Computed values

r²SCAN+rVV10 run on triclinic RbGeTe3 (P-1, triclinic) finished: ΔE_f = -0.49 eV per atom
r2SCAN meta-GGA run on tetragonal Ba2Au4Zn3Sn (P-4m2, tetragonal) finished: ΔE_f = -0.57 eV per atom